- InZn2SbO6 in R3: DFT-r2SCAN number of 3d electrons per zinc atom in filled states 9.9, Zn 3d-band center vs. VBM (occupied states) -4.15 eV, number of 5s electrons per indium atom in filled states 0.5, In 5s-band center vs. VBM (occupied states) -5.20 eV, number of 5p electrons per indium atom in filled states 0.7, In 5p-band center vs. VBM (occupied states) -3.75 eV